Computed values

SevenNet-0 (machine-learned potential) run on HgCu4S5 in I-4, no. 82 finished: E_f = -0.1 eV atom⁻¹
PBEsol run on Zn4Hf3SnO12 in P-1, no. 2 finished: E_f = -2.3 eV atom⁻¹
rev-vdW-DF2 run on HfZrTaSe6 in R3 finished: E_f = -1.1 eV atom⁻¹
r2SCAN+rVV10 run on C11H15LaO10 in P-1, no. 2 finished: E_f = -0.9 eV atom⁻¹
r2SCAN+U run on Fe3BO6 in Pnma finished: E_f = -1.9 eV atom⁻¹
r2SCAN run on IrPd2Al4 in Cmmm, no. 65 finished: E_f = -0.8 eV atom⁻¹
r2SCAN run on Ca2Ni5Zn5 in Pmmm, no. 47 finished: E_f = -0.3 eV atom⁻¹
HSE06+D3 run on BCNF4 in Pnma, no. 62 finished: E_f = -1.8 eV atom⁻¹